According to r²SCAN+DMFT at 600 K, LiMn2F7 (C2/c) has a magnetic ions' share of the states at the poorer edge of the gap by DMFT, taken as 0 if there is no gap or a wide band sets it of 82 %.
According to r²SCAN+DMFT at 600 K, La2CoN2 (No. 139) (double counting: following, bands: r2scan, kelvin: 600) has a magnetic ions' share of the states at the poorer edge of the gap by DMFT, taken as 0 if there is no gap or a wide band sets it of 0.00 %.
According to r²SCAN+DMFT at 600 K with a fixed double counting, CoCu (No. 164) (double counting: fixed, bands: r2scan, kelvin: 600) has a magnetic ions' share of the states at the poorer edge of the gap by DMFT, taken as 0 if there is no gap or a wide band sets it of 0.00 %.
At the r²SCAN+DMFT at 300 K with a fixed double counting level, orthorhombic TiNiSi (double counting: fixed, bands: r2scan, kelvin: 300) shows a magnetic ions' share of the states at the poorer edge of the gap by DMFT, taken as 0 if there is no gap or a wide band sets it of 0.00 %.
According to r²SCAN+DMFT at 600 K with a fixed double counting, Sc2Co2Ru2SnSb (P4mm) (double counting: fixed, bands: r2scan, kelvin: 600) has a magnetic ions' share of the states at the poorer edge of the gap by DMFT, taken as 0 if there is no gap or a wide band sets it of 0.00 %.
At the PBEsol+DMFT at 600 K with a fixed double counting level, LuMgFe4Si4 (P4/mmm) (double counting: fixed, bands: pbesol, kelvin: 600) shows a magnetic ions' share of the states at the poorer edge of the gap by DMFT, taken as 0 if there is no gap or a wide band sets it of 0.00 %.
According to PBEsol+DMFT at 600 K, MgMnN2 (No. 166) has a magnetic ions' share of the states at the poorer edge of the gap by DMFT, taken as 0 if there is no gap or a wide band sets it of 46 % and a mean lasting moment of the Mn atoms by DMFT of 2.94 μB.
At the r²SCAN+DMFT at 600 K with a fixed double counting level, CoBe4Al (No. 216) (double counting: fixed, bands: r2scan, kelvin: 600) shows a magnetic ions' share of the states at the poorer edge of the gap by DMFT, taken as 0 if there is no gap or a wide band sets it of 0.00 %.
At the PBEsol+DMFT at 600 K with U = 7.7 eV, no U on the anions and a fixed double counting level, Ni4Sb (I4/m) (u: 7.7, double counting: fixed, bands: pbesol, kelvin: 600) shows a magnetic ions' share of the states at the poorer edge of the gap by DMFT, taken as 0 if there is no gap or a wide band sets it of 0.00 %.
At the PBEsol+DMFT at 600 K with a fixed double counting level, LaMn2Si2 (No. 139) (double counting: fixed, bands: pbesol, kelvin: 600) shows a magnetic ions' share of the states at the poorer edge of the gap by DMFT, taken as 0 if there is no gap or a wide band sets it of 0.00 %.
According to PBEsol+DMFT at 600 K with a fixed double counting, CrTiN2 (R-3m) has a magnetic ions' share of the states at the poorer edge of the gap by DMFT, taken as 0 if there is no gap or a wide band sets it of 0.00 %.
According to PBEsol+DMFT at 600 K with a fixed double counting, Mn3B (P42/n) (double counting: fixed, bands: pbesol, kelvin: 600) has a magnetic ions' share of the states at the poorer edge of the gap by DMFT, taken as 0 if there is no gap or a wide band sets it of 0.00 %.
At the PBEsol+DMFT at 600 K with a fixed double counting level, ZrTiCu (I4mm) shows a magnetic ions' share of the states at the poorer edge of the gap by DMFT, taken as 0 if there is no gap or a wide band sets it of 0.00 %.
At the r²SCAN+DMFT at 600 K with a fixed double counting level, MnPdSb6 (C2/m) shows a magnetic ions' share of the states at the poorer edge of the gap by DMFT, taken as 0 if there is no gap or a wide band sets it of 0.00 %.
At the PBEsol+DMFT at 600 K level, zinc-blende FeN (F-43m) (double counting: following, bands: pbesol, kelvin: 600) shows a magnetic ions' share of the states at the poorer edge of the gap by DMFT, taken as 0 if there is no gap or a wide band sets it of 0.00 %.
At the PBEsol+DMFT at 600 K with a fixed double counting level, CoRu3 (P-6m2) shows a magnetic ions' share of the states at the poorer edge of the gap by DMFT, taken as 0 if there is no gap or a wide band sets it of 0.00 %.